| compound | symmetry | system | theory | band gap used in the calculation (HSE06 with spin-orbit coupling) [eV] |
|---|---|---|---|---|
| Ba₃CeS₇ | Imm2 | - | r²SCAN's bands fitted to HSE06's (with spin-orbit coupling) | 1.91 |
| Ba₂YGaTe₅ | Cmc2₁ | - | r²SCAN's bands fitted to HSE06's (with spin-orbit coupling) | 0.82 |
| HgBeTe2 | I-42d | - | r²SCAN's bands fitted to HSE06's (with spin-orbit coupling) | 1.56 |
| GaO | Pbca | temperature: 300, bands: hse06, carriers: electrons, doping: 19 | r²SCAN's bands fitted to HSE06's (with spin-orbit coupling) | 3.11 |
| Mg₃ZnS₄ | P4̄3m | - | r²SCAN's bands fitted to HSE06's (with spin-orbit coupling) | 4.11 |
| Ru₂HfSi | Fm3̄m | temperature: 900, bands: hse06, carriers: holes, doping: 19 | r²SCAN's bands fitted to HSE06's (with spin-orbit coupling) | 0.80 |
| CdSb2Te4 | R-3m | temperature: 600, bands: hse06, carriers: holes, doping: 19 | r²SCAN's bands fitted to HSE06's (with spin-orbit coupling) | 0.40 |
| Na₄InGa₃Bi₂Sb₁₄ | Pm | temperature: 600, bands: hse06, carriers: electrons, doping: 19 | r²SCAN's bands fitted to HSE06's (with spin-orbit coupling) | 0.48 |